DFT results

KMnUS<sub>3</sub> (#63)
functional: DFT-r2SCAN
distance to the convex hull: 13 meV per atom
atomization energy per atom: 4.65 eV atom⁻¹
N(E<sub>F</sub>): 0.19 per eV per atom
bare Sommerfeld coefficient: 2.76 mJ/(mol K²)
volumetric mass density: 4.66 g/cc
energy of formation including the spin-orbit interaction: -1.571 eV atom⁻¹

YSc<sub>4</sub>S<sub>4</sub> (#12)
functional: DFT-r2SCAN
distance to the convex hull: 39 meV per atom
atomization energy per atom: 5.44 eV atom⁻¹
N(E<sub>F</sub>): 0.56 per eV per atom
bare Sommerfeld coefficient: 11.97 mJ/(mol K²)
volumetric mass density: 3.71 g/cc

Ba<sub>2</sub>Rh<sub>4</sub>InSb<sub>3</sub> (#115)
functional: DFT-r2SCAN
distance to the convex hull: 53 meV per atom
atomization energy per atom: 4.32 eV atom⁻¹
N(E<sub>F</sub>): 0.65 per eV per atom
bare Sommerfeld coefficient: 15.2 mJ/(mol K²)
volumetric mass density: 8.37 g/cc
energy of formation including the spin-orbit interaction: -0.734 eV atom⁻¹

Hf<sub>2</sub>Cu<sub>7</sub> (#12)
functional: DFT-r2SCAN
distance to the convex hull: 0.0 meV per atom
atomization energy per atom: 4.61 eV atom⁻¹
N(E<sub>F</sub>): 0.56 per eV per atom
bare Sommerfeld coefficient: 11.79 mJ/(mol K²)
volumetric mass density: 10.95 g/cc
energy of formation including the spin-orbit interaction: -0.169 eV atom⁻¹

Zr<sub>3</sub>FeIr<sub>2</sub>ZnAl<sub>2</sub> (#38)
functional: DFT-r2SCAN
distance to the convex hull: 119 meV per atom
atomization energy per atom: 5.63 eV atom⁻¹
N(E<sub>F</sub>): 0.65 per eV per atom
bare Sommerfeld coefficient: 13.86 mJ/(mol K²)
volumetric mass density: 9.13 g/cc
energy of formation including the spin-orbit interaction: -0.670 eV atom⁻¹

Ag<sub>2</sub>Au<sub>4</sub>Ga (#12)
functional: DFT-r2SCAN
distance to the convex hull: 72 meV per atom
atomization energy per atom: 3.22 eV atom⁻¹
N(E<sub>F</sub>): 0.27 per eV per atom
bare Sommerfeld coefficient: 4.48 mJ/(mol K²)
volumetric mass density: 14.23 g/cc
energy of formation including the spin-orbit interaction: -0.043 eV atom⁻¹

MgCuAuAl (F-43m)
functional: DFT-r2SCAN
distance to the convex hull: 89 meV per atom
atomization energy per atom: 3.50 eV atom⁻¹
N(E<sub>F</sub>): 0.23 per eV per atom
bare Sommerfeld coefficient: 2.20 mJ/(mol K²)
volumetric mass density: 8.49 g/cc
energy of formation including the spin-orbit interaction: -0.364 eV atom⁻¹

Nb<sub>2</sub>V<sub>3</sub>Si (#194)
functional: DFT-r2SCAN
distance to the convex hull: 30 meV per atom
atomization energy per atom: 5.62 eV atom⁻¹
N(E<sub>F</sub>): 0.82 per eV per atom
bare Sommerfeld coefficient: 11.58 mJ/(mol K²)
volumetric mass density: 6.93 g/cc

Zr<sub>6</sub>AgBi<sub>2</sub> (#189)
functional: DFT-r2SCAN
distance to the convex hull: 23 meV per atom
atomization energy per atom: 4.91 eV atom⁻¹
N(E<sub>F</sub>): 0.76 per eV per atom
bare Sommerfeld coefficient: 16.11 mJ/(mol K²)
volumetric mass density: 8.56 g/cc
energy of formation including the spin-orbit interaction: -0.266 eV atom⁻¹

Nb2Pd3Pt4 (C2/m)
functional: DFT-r2SCAN
distance to the convex hull: 27 meV per atom
atomization energy per atom: 5.91 eV atom⁻¹
N(E<sub>F</sub>): 0.54 per eV per atom
bare Sommerfeld coefficient: 11.34 mJ/(mol K²)
volumetric mass density: 15.37 g/cc
energy of formation including the spin-orbit interaction: -0.573 eV atom⁻¹

BaAgAl (#12)
functional: DFT-r2SCAN
distance to the convex hull: 47 meV per atom
atomization energy per atom: 3.08 eV atom⁻¹
N(E<sub>F</sub>): 0.61 per eV per atom
bare Sommerfeld coefficient: 4.32 mJ/(mol K²)
volumetric mass density: 5.15 g/cc

Ag9In2Sn (P4/mmm)
functional: DFT-r2SCAN
distance to the convex hull: 26 meV per atom
atomization energy per atom: 2.84 eV atom⁻¹
N(E<sub>F</sub>): 0.29 per eV per atom
bare Sommerfeld coefficient: 8.3 mJ/(mol K²)
volumetric mass density: 9.86 g/cc
energy of formation including the spin-orbit interaction: -0.013 eV atom⁻¹

ZrTi<sub>2</sub>Ga<sub>4</sub> (#139)
functional: DFT-r2SCAN
distance to the convex hull: 0.0 meV per atom
atomization energy per atom: 4.36 eV atom⁻¹
N(E<sub>F</sub>): 0.62 per eV per atom
bare Sommerfeld coefficient: 10.15 mJ/(mol K²)
volumetric mass density: 6.68 g/cc

Ca<sub>4</sub>Rh<sub>7</sub>Bi<sub>6</sub> (#229)
functional: DFT-r2SCAN
distance to the convex hull: 0.0 meV per atom
atomization energy per atom: 4.09 eV atom⁻¹
N(E<sub>F</sub>): 0.36 per eV per atom
bare Sommerfeld coefficient: 14.4 mJ/(mol K²)
volumetric mass density: 9.90 g/cc
energy of formation including the spin-orbit interaction: -0.514 eV atom⁻¹

Ta2Nb5Ni6 (R-3m)
functional: DFT-r2SCAN
distance to the convex hull: 7 meV per atom
atomization energy per atom: 6.07 eV atom⁻¹
N(E<sub>F</sub>): 1.02 per eV per atom
bare Sommerfeld coefficient: 31.2 mJ/(mol K²)
volumetric mass density: 10.54 g/cc
energy of formation including the spin-orbit interaction: -0.229 eV atom⁻¹

Pd<sub>2</sub>Ag<sub>5</sub>Au<sub>5</sub> (#12)
functional: DFT-r2SCAN
distance to the convex hull: 4 meV per atom
atomization energy per atom: 3.41 eV atom⁻¹
N(E<sub>F</sub>): 0.25 per eV per atom
bare Sommerfeld coefficient: 7.2 mJ/(mol K²)
volumetric mass density: 14.21 g/cc
energy of formation including the spin-orbit interaction: -0.103 eV atom⁻¹